r2SCAN meta-GGA run on FrTcF6 in R-3m finished: Tc–F nearest-neighbor distance = 1.88 Å, Fr–F nearest-neighbor distance = 3.18 Å
r2SCAN+U shifted to the HSE06 gap run on RbLiCoO3 in Cmcm finished: refractive index for 589 nm light polarised parallel to the a-axis = 2.57, nb(589 nm) = 2.28, refractive index along the c axis at 589 nm = 2.78
r2SCAN meta-GGA run on TaW4Si10 in No. 139 finished: shear modulus = 193 GPa, Young's modulus of elasticity = 451 GPa, negative ratio of transverse to axial strain = 0.17, density = 9.74 g cm⁻³, K = 225 GPa, elastic anisotropy index Aᵁ = 0.23
r2SCAN+rVV10 run on Tl3LaPu2Te6 in No. 12 finished: energy separation to the next valence band of the same spin = 0.03 eV
PBEsol+D3(BJ) run on H4GeNCl3 in R3, at 0.5 GPa finished: volume per atom = 16.2 Å3/atom
r2SCAN meta-GGA run on Fe10AlB3 in Fm-3m, (100) surface finished: work function φ = 4.41 eV
MACE-MPA-0 (machine-learned potential) run on MgCd2ZnSe4 in No. 160 finished: bulk elastic modulus = 44 GPa
r2SCAN meta-GGA run on PtSiSb in No. 14 finished: conduction-band effective mass at 11° from [101] = 0.21 mₑ, conduction-band effective mass at 11° from [10−1] = 0.57 mₑ, electron effective mass along b = 0.69 mₑ
DFT (PBEsol) run on SrCu2GeS3Se in P1 finished: reciprocal of the direction-averaged inverse hole effective mass = 1.173 mₑ, polycrystalline shear modulus in the Voigt-Reuss-Hill approximation = 18.95 GPa, E_VRH = 49.44 GPa, maximum phonon frequency at Γ (simulation cell) = 391.8 cm^-1, isotropic Poisson ratio (VRH) = 0.305, vL (polycrystal) = 3.842 km/s
r2SCAN on a learned potential's paths run on Ca3SiO in Imma, Ca migration by the interstitial mechanism, charge: 2, path: the easiest that leads in all three directions finished: energy barrier for 3D migration = 0.30 eV
r2SCAN meta-GGA run on AuPt2Zn in No. 123 finished: minimum optical phonon frequency ω_min at the Γ point (imaginary modes negative) = 82.92 cm^-1
r2SCAN meta-GGA run on SrMn2P2 in No. 139 finished: shear modulus = 29.1 GPa, Young's modulus of elasticity = 74.4 GPa, negative ratio of transverse to axial strain = 0.28, density = 4.36 g cm⁻³, K = 54.9 GPa, elastic anisotropy index Aᵁ = 1.6